1. D022 niobium trialuminide (NbAl3): PBEsol lowest optical phonon at the zone centre (negative if imaginary) 174.2 cm⁻¹, mean linear thermal expansion coefficient at 300 K 8.741 10⁻⁶/K, thermal expansion coefficient across the c axis at 300 K 8.174 10⁻⁶/K, thermal expansion coefficient along the c axis at 300 K 9.875 10⁻⁶/K, mean Grüneisen parameter at 300 K 1.512, heat capacity at constant pressure at 300 K 88.52 J/(mol K)
2. ordered Cd0.5Hg0.5S (#115): PBEsol lowest optical phonon at the zone centre (negative if imaginary) 34.01 cm⁻¹, mean linear thermal expansion coefficient at 300 K 3.013 10⁻⁶/K, mean Grüneisen parameter at 300 K 0.358, heat capacity at constant pressure at 300 K 46.66 J/(mol K), entropy at 298.15 K 80.08 J/(mol K)
3. L12 ZrAl3 (Pm-3m): PET-OMAD-S (machine-learned potential) lowest optical phonon at the zone centre (negative if imaginary) 205.3 cm⁻¹, mean linear thermal expansion coefficient at 300 K 14.47 10⁻⁶/K, mean Grüneisen parameter at 300 K 1.870, heat capacity at constant pressure at 300 K 92.28 J/(mol K), entropy at 298.15 K 104.04 J/(mol K) [expt.: ZrAl3 (tetragonal, I4/mmm): linear thermal expansion coefficient = 12.1 10⁻⁶/K]
4. Heusler ScCu2In (#225): PBEsol lowest optical phonon at the zone centre (negative if imaginary) 123.5 cm⁻¹, mean linear thermal expansion coefficient at 300 K 14.79 10⁻⁶/K, mean Grüneisen parameter at 300 K 1.946, heat capacity at constant pressure at 300 K 98.68 J/(mol K), entropy at 298.15 K 146.32 J/(mol K)